trigonal Zr$_{2}$ScN$_{3}$ in P$\bar{3}$m1
functional: PET-MAD, by thermodynamic integration
T$_{m}$ (universal MLIP): 3239 K
heat of fusion by a universal potential: 367.2 kJ/mol
volume change on melting (universal potential): 22.3 %

tetragonal HfLa$_{4}$N$_{5}$ in I4
functional: r2SCAN
convex hull distance ΔE$_{hull}$: 25 meV/atom
cohesion energy: 6.21 eV/atom
D(E$_{F}$): 0.21 per eV per atom
unenhanced Sommerfeld coefficient γ: 5.0 mJ/(mol K²)
ρ$_{calc}$: 7.79 g/cm³
ΔE$_{f}$ with SOC: -1.604 eV/atom

monoclinic Ti$_{2}$Hf$_{2}$Sr$_{4}$O$_{11}$ in Pm
functional: PBEsol+DMFT
electronic specific-heat coefficient γ: 7.71 mJ/(mol K²)

orthorhombic Ni$_{3}$Co$_{5}$ in Cmmm, +2.25% uniaxial strain along [100]
functional: PBEsol+DMFT
electronic specific-heat coefficient γ: 166.96 mJ/(mol K²)

amorphous Ga95Mg5 oxide
functional: r2SCAN+rVV10
remark: a learned potential made the glass
vibrational contribution to the entropy at 300 K: 2.27 k_B per atom
ZPE: 71.5 meV/atom

orthorhombic RhSr$_{3}$P$_{2}$ in Pnma
functional: r2SCAN+rVV10
convex hull distance ΔE$_{hull}$: 82 meV/atom
cohesion energy: 4.17 eV/atom
D(E$_{F}$): 0.37 per eV per atom
unenhanced Sommerfeld coefficient γ: 5.22 mJ/(mol K²)
ρ$_{calc}$: 4.63 g/cm³

Na3PaHf2Te6 in P-1
functional: r2SCAN+rVV10
convex hull distance ΔE$_{hull}$: 53 meV/atom
cohesion energy: 4.23 eV/atom
D(E$_{F}$): 0.24 per eV per atom
unenhanced Sommerfeld coefficient γ: 6.8 mJ/(mol K²)
ρ$_{calc}$: 6.88 g/cm³
ΔE$_{f}$ with SOC: -0.996 eV/atom

tetragonal SnZrSb in P4/nmm, temperature: 1380, phases: both
functional: r2SCAN
AIMD heat of fusion evaluated at 1380 K: 82.2 kJ/mol
ΔV/V$_{s}$ (solid → liquid, 1380 K, AIMD): 10.3 %
ρ$_{melt}$ at T = 1380 K from ab initio MD: 6.53 g/cm³
atomic diffusivity D$_{avg}$ (melt, 1380 K, AIMD): 0.8 10⁻⁵ cm²/s
AIMD DOS at E$_{F}$ of the melt at 1380 K: 0.66 per eV and atom
AIMD crystal volume at 1380 K: 25.48 Å³/atom